DFT results

Q: What does DFT (r2SCAN) give for Zr2Nb3Mo [R-3m]?
A: The net magnetic moment is 0.00 μB/atom.